Simulation summary

Ca$_2$Pd$_5$InAl$_2$ (P4/mbm)
functional: r2SCAN meta-GGA
electrons per atom (filled shells, Al 3p): 2.3
band centre from the Fermi level (filled shells, Al 3p): -3.36 eV